Simulation summary

compound, space group, method, remark, result
HfPb2, "P21/m, monoclinic", r2SCAN, -, unit cell volume 150.3 Å³; number of formula units Z 2
cobalt(III) sulfide, "R-3, rhombohedral", r2SCAN, -, unit cell volume (hexagonal axes) 445.5 Å³; number of formula units Z 6
In8Pb3, "C2/m, monoclinic", PET-OMAD-S (machine-learned potential), doubtful: it relaxed to a cell whose proportions differ from the given one's by over 8%, cell volume 594.7 Å³; number of atoms in the cell 22; volume per atom 27.03 Å³
ScSb3Se2Te4, Pm, PBE+D3(BJ), -, unit cell volume 291.6 Å³; number of formula units Z 1
Fe2CoPt, Cmcm, PBEsol, -, unit-cell volume (16 atoms) 195.1 Å³
Au2B, "Pnnm, orthorhombic", HISS, -, unit-cell volume (Z = 2) 92.10 Å³
La4Co3PdGe4N4, I-42m, r2SCAN, -, unit-cell volume (32 atoms) 519.7 Å³; volume per atom 16.24 Å³
Ti6In2O, "Fm-3m, cubic", SevenNet-l3i5 (machine-learned potential), -, conventional cell volume (36 atoms) 578.4 Å³; volume per atom 16.07 Å³